Xe (P63/mmc), at a pressure of 4.5 GPa by DFT-LDA → lowest optical phonon at the zone centre (negative if imaginary) 47.11 cm⁻¹
SrCu3O4 (Cmmm) by r2SCAN and HSE06 → highest polar longitudinal frequency 679 cm-1
MnAlP (Pnma) by r2SCAN meta-GGA → states at the Fermi level per eV per atom of its element (Mn 3d) 0.43, states at the Fermi level per eV per atom of its element (Al 3p) 0.063, states at the Fermi level per eV per atom of its element (P 3p) 0.10
SnGeSi8 (Imm2) by HSE06 hybrid DFT → computed band gap 0.82 eV
Y3Cu4Si2 (P-62m) by r2SCAN meta-GGA → unscreened plasma energy of free electrons 3.77 eV, least unscreened plasma energy over polarisations 3.37 eV, lowest plasmon 14.41 eV, sunlight absorbed by an opaque piece 49 %, daylight through a 10 nm film 27 %, width of hyperbolic range 0.00 eV
SnBF4 (P21/c) by r2SCAN meta-GGA (remark: elastically unstable) → elastic constant (C44) -4.1 GPa, elastic constant (C55) 11.0 GPa, elastic constant (C66) 14.9 GPa, elastic constant (C15) -3.7 GPa, elastic constant (C25) 6.7 GPa, elastic constant (C35) -3.8 GPa
Rb3ScO3 (C2/m) by r2SCAN meta-GGA → energy above hull 5 meV/atom, cohesive energy 4.30 eV/atom, density 3.80 g/cm³
LiInNb3Cl9 (P-1) by r2SCAN meta-GGA → mean Bader basin volume (Li) 3.8 Å³, mean Bader basin volume (In) 30.8 Å³, mean Bader basin volume (Nb) 13.8 Å³, mean Bader basin volume (Cl) 27.9 Å³
CuSeO4 (P-1) by r2SCAN meta-GGA → bulk over shear modulus 1.96, longitudinal sound speed 3.58 km/s, transverse sound speed 1.97 km/s, mean sound speed 2.20 km/s, Debye temperature 273 K, minimum lattice thermal conductivity 0.73 W/(m K)
Y3Si5 on 6H-SiC(0001) by r2SCAN with HSE06 band edges (remark: this method failed its lab check) → electron barrier 0.83 eV, hole barrier 2.08 eV
Ti3Sn (I4/mmm) by r2SCAN meta-GGA → volume 18.2 Å³ per atom
amorphous Sb58Se22Te20 by r2SCAN+rVV10 (remark: a learned potential made the glass) → density 5.813 g/cm³, Young's modulus 24.668 GPa, mean coordination 2.740, mean bond length 2.820 Å, formation energy -0.016 eV/atom
ZrTiWMn3 (P63mc) by r2SCAN meta-GGA → density 8.66 g/cm³, cohesive energy 4.74 eV/atom, states at Fermi level 0.943 per eV per atom
C6H10N4 (P21/c) by r2SCAN+rVV10 shifted to the HSE06 gap → refractive index at long wavelengths 1.74, electronic permittivity 3.02, refractive index at 589 nm 1.78, birefringence at long wavelengths 0.255, birefringence at 589 nm 0.308, Abbe number 23
ZnPdPt2O6 (Cmmm), for T = 300 K by r2SCAN meta-GGA → frequency below which heat is carried (50%) 63 cm-1, frequency below which heat is carried (90%) 217 cm-1
CoNiCuSi (F-43m), Mn_Co, 1 out of 8 by r2SCAN meta-GGA (remark: doubtful) → net spin moment of the cell 12.17 μB, largest spin moment on one atom 3.433 μB